First-principles data

compound  symmetry  case  method  remark  result
tetragonal CaMnRhP2  I-4m2, #119  -  MACE-MPA-0 (machine-learned potential)  -  bulk modulus 87 GPa
hexagonal Rh3Pt  P6_3/mmc, #194  (0001) surface, 8.8 Å thick layer  DFT-LDA  doubtful: it includes the strain energy of another functional's geometry  surface energy 2.4 J/m2
Sc2Se3  R-3m  at 600 K  r2SCAN+rVV10  -  cubic forces at classical thermal displacements percent of harmonic 28; four phonon percent of heat carrying phonons scattering 11; tunnelling percent of conductivity 5
Ba2TiSi2O8  P4bm  -  r2SCAN+U  without LO-TO splitting  highest zone-center phonon 1036 cm-1
orthorhombic Ca3Ag3P  Cmcm, #63  -  r2SCAN meta-GGA  -  width of hyperbolic range 0.38 eV; mean interband ε2 from 800 to 2500 nm 21
tetragonal IrPt4  I4/m, #87  +1% strain applied along the [110] axis  r2SCAN meta-GGA  -  lowest optical phonon at the zone centre (negative if imaginary) 92.69 cm⁻¹
BiSbS3  Pnma  -  r2SCAN+rVV10 shifted to the HSE06 gap  -  refractive index at long wavelengths 3.41; electronic permittivity 11.7; refractive index at 589 nm 4.19; birefringence at long wavelengths 0.375; birefringence at 589 nm 0.556; onset of direct absorption at 1 per μm 1.94 eV
RbIn2UBr6  R3  -  r2SCAN+U  -  other spins edge below the valence band top 1.17 eV; other spins edge above the conduction band bottom 0.09 eV
cubic KBaYWO6  F-43m, #216  -  r2SCAN meta-GGA  -  density 6.226 g/cm³; mean distance to the nearest neighbour 2.168 Å; lattice constant a 8.347 Å; mean distance from the Y site to its 6 nearest neighbours 2.242 Å
orthorhombic YNiGe  Pnma, #62  -  r2SCAN meta-GGA  -  plasma energy 3.6 eV; root mean square Fermi speed 0.40 ×10⁶ m/s; states of both spins at Fermi level 0.54 per eV per atom; electron phonon coupling lambda 0.43; transport electron phonon coupling 0.44; phonon energy below which half of the transport coupling lies 15 meV
Ba3Ca3Bi2SbH3  R32  -  r2SCAN meta-GGA  -  lowest optical phonon at the zone centre (negative if imaginary) 39.96 cm⁻¹
Nb3RuMo4  P4/mmm  -  HSE06 hybrid DFT  -  formation energy 0.0 eV/atom